First-principles data

- intermetallic Hf₂NiIr in Fm3̄m: PBEsol+DMFT Sommerfeld constant 8.324 mJ/(mol K²)
- lanthanum copper zinc oxide La₂CuZnO₆ in R3̄: r2SCAN E_above_hull 46 meV/atom, E_coh per atom 5.38 eV atom⁻¹, electronic DOS g(EF) 0.14 per eV per atom, Sommerfeld parameter γ from the bare DOS at EF 3.2 mJ/(mol K²), volumetric mass density 7.12 g/cm^3
- hafnium indium nitride Hf₆InN in R3̄: r2SCAN E_above_hull 67 meV/atom, E_coh per atom 6.22 eV atom⁻¹, electronic DOS g(EF) 0.74 per eV per atom, Sommerfeld parameter γ from the bare DOS at EF 14.00 mJ/(mol K²), volumetric mass density 12.68 g/cm^3, SOC-corrected formation energy -0.553 eV atom⁻¹
- yttrium nickel boride YNi₂B₂ in Fddd: PBEsol+DMFT Sommerfeld constant 6.375 mJ/(mol K²)